First-principles data

Within PBE+D3, CdBiO2Cl (P21/m) is found to have a unit-cell volume of 197.0 Å³ and a number of formula units Z of 2.
LiNiPdF6 (P42nm) was studied in DFT (r2SCAN), where its unit-cell volume (Z = 2) equals 201.6 Å³.